Computed values

Formula; Space group; Theory; Remark; Result
trigonal Na2CoNiO4; #164; DFT-PBE; another spin order may be lower; total magnetic moment per formula unit 1.01 μB
BiMnMoTe4; R3m; r2SCAN+rVV10; -; magnetic moment per formula unit 0.00 μB
orthorhombic RbBiF4; #36; DFT-r2SCAN; -; total magnetic moment 0.00 μB/formula unit
CaCuO2; P21/c; DFT-r2SCAN; -; total magnetic moment per formula unit 0.00 μB
Nb3Ni4P4S4; R3m; DFT-r2SCAN; the magnetic order is undecided; total spin moment 0.83 μB per formula unit
rhombohedral GdLuO3; #148; DFT-r2SCAN; -; total spin moment per formula unit 0.00 μB
triclinic TlNp6O18; #1; r2SCAN+U; -; net magnetic moment 1.0 μB per formula unit
rhombohedral Zn2Mn3O8; #166; DFT-PBE; -; net moment per formula unit 0.00 μB
triclinic CoH2F4(HF2); #2; r2SCAN+U; -; net moment per formula unit 0.00 μB
Nb3N2; Immm; r2SCAN+rVV10; -; total magnetic moment 0.00 μB per formula unit
Rb4MnCu3F12; Amm2; DFT-r2SCAN; another spin order may be lower; net magnetisation per formula unit 3.58 Bohr magnetons
tetragonal Ag2ZnVTe4; #82; DFT-r2SCAN; another spin order may be lower; net moment per formula unit 1.00 μB
tetragonal PbSbO2I; #123; DFT-r2SCAN; -; magnetic moment per formula unit 0.00 μB
hexagonal SrAuP; #194; DFT-r2SCAN; -; total spin moment 0.00 μB/formula unit
monoclinic Tl2Ag7Zn16Al7Te32; #8; HSEsol; -; net magnetisation per formula unit 0.00 Bohr magnetons
monoclinic K5Sb4; #12; r2SCAN+rVV10; -; total magnetic moment per formula unit 0.00 μB
tetragonal Cr2Al; #139; DFT-r2SCAN; -; magnetic moment 0.00 μB/formula unit
MgRuPb2O6; C2/m; DFT (LDA); -; net magnetisation per formula unit 0.01 Bohr magnetons
LaTe2; Pma2; DFT-r2SCAN; -; magnetic moment 0.00 μB per formula unit
hexagonal Li2Zr3Sn3N; #193; DFT-PBEsol; -; magnetic moment per formula unit 0.00 μB
orthorhombic Cr3Rh13; #38; WC; other calculations of this phase find no net moment; magnetic moment 3.22 μB/formula unit
trigonal praseodymium oxysulfide (Pr2O2S); #164; MVS; other calculations of this phase find no net moment; magnetic moment 4.0 μB/formula unit
cubic K3U4O12; #229; r2SCAN+rVV10; the magnetic order is undecided; magnetic moment per formula unit 0.00 μB
monoclinic RbBiFe2O5; #13; r2SCAN+U; -; total magnetic moment 0.00 μB per formula unit